Simulation summary

crystal & symmetry & method & result \\
\hline
CuCd$_2$(PO$_4$)$_2$ & P-1, no. 2 & DFT (PBEsol) & strongest hopping in the frontier d bands 0.029 eV; spread of the frontier d orbitals' levels 0.00 eV; width of the frontier d band 0.21 eV; dimensions in which the strong hoppings join the ions 2 \\
Zn-kapellasite (Cu$_3$Zn(OH)$_6$Cl$_2$) & - & DFT (PBEsol) & strongest hopping in the frontier d bands 0.077 eV; spread of the frontier d orbitals' levels 0.00 eV; width of the frontier d band 0.80 eV; dimensions in which the strong hoppings join the ions 2 \\
orthorhombic perovskite copper(II) selenite & - & DFT (PBEsol) & strongest hopping in the frontier d bands 0.068 eV; spread of the frontier d orbitals' levels 0.00 eV; width of the frontier d band 0.75 eV; dimensions in which the strong hoppings join the ions 1 \\
1T-vanadium dichloride & P-3m1, no. 164 & DFT (PBEsol) & strongest hopping in the frontier d bands 0.246 eV; spread of the frontier d orbitals' levels 0.09 eV; width W of the frontier d bands 1.37 eV; dimensions in which the strong hoppings join the ions 2 \\